Computed values

Q: What does MEAM (force field) give for PdCo3 (P63/mmc, no. 194)?
A: The unit cell volume is 97.29 Å³, the number of formula units Z is 2 and the volume per atom is 12.16 Å³.

Task: estimate the r²SCAN result for FeRhCaAsP (C2, no. 5) (remark: doubtful: it relaxed to a cell whose proportions differ from the given one's by over 8%).
Answer: unit cell volume (10 atoms) 168.8 Å³ and volume per atom 16.88 Å³

Task: estimate the r²SCAN result for Sc5Sn3P (P63/mcm).
Answer: conventional cell volume 395.6 Å³ and number of formula units Z 2

Q: What does SCAN give for K2CdCl2Br2 (I4/mmm)?
A: The volume of the conventional unit cell is 438.5 Å³ and the number of formula units Z is 2.